r2SCAN meta-GGA run on L12 Cu3Al finished: cell parameter a = 3.644 Å, ρ = 7.467 g/cm^3, mean nearest-neighbour distance = 2.577 Å
HSE06 hybrid DFT run on tetragonal boron antimonide [P4_2/mnm, no. 136] finished: cell parameter a = 6.393 Å, c-axis lattice parameter = 3.690 Å, ρ = 5.838 g/cm^3, mean nearest-neighbour distance = 2.245 Å, shortest Sb–neighbor distance in the first coordination shell = 2.245 Å, maximum first-shell bond length around antimony = 2.293 Å
DFT (PBEsol) run on In3GaPAs3 [Cm] finished: cell parameter a = 13.91 Å, cell length b = 4.190 Å, c-axis lattice parameter = 7.263 Å, ρ = 5.334 g/cm^3, mean nearest-neighbour distance = 2.509 Å, conventional unit-cell parameter β = 99.84 deg
r2SCAN+rVV10 run on monoclinic MnSnS4 [P2/m, no. 10] finished: cell parameter a = 5.723 Å, cell length b = 3.534 Å, c-axis lattice parameter = 6.130 Å, ρ = 4.044 g/cm^3, mean nearest-neighbour distance = 2.410 Å, conventional unit-cell parameter β = 90.27 deg
rev-vdW-DF2 run on tetragonal Mn15Si26 [I-42d, no. 122] finished: cell parameter a = 5.477 Å, c-axis lattice parameter = 64.970 Å [expt.: a = 5.531, c = 65.311 Å (tetragonal)]
r2SCAN meta-GGA run on hexagonal molybdenum mononitride [P6_3/mmc, no. 194], platinum atom occupying a molybdenum lattice site (Pt_Mo) (site 2 of 2), sublattice concentration 1/16 finished: cell parameter a = 2.868 Å, c-axis lattice parameter = 11.39 Å, average nearest-neighbor distance at the 6-coordinate dopant site = 2.341 Å, relative change in volume per atom = 1.499 %
r2SCAN meta-GGA run on trigonal Co2AlGe2 [P-3m1, no. 164], under biaxial strain of -1% in the (0001) plane finished: cell parameter a = 3.982 Å, c-axis lattice parameter = 4.749 Å, ρ = 7.386 g/cm^3, mean nearest-neighbour distance = 2.378 Å, shortest Ge–neighbor distance in the first coordination shell = 2.367 Å, maximum first-shell bond length around germanium = 2.818 Å
r2SCAN meta-GGA run on zincblende indium antimonide [F-43m, no. 216], zinc atom occupying an indium lattice site (Zn_In), sublattice concentration 1/16 finished: cell parameter a = 6.518 Å, average nearest-neighbor distance at the 4-coordinate dopant site = 2.657 Å, relative change in volume per atom = -1.904 %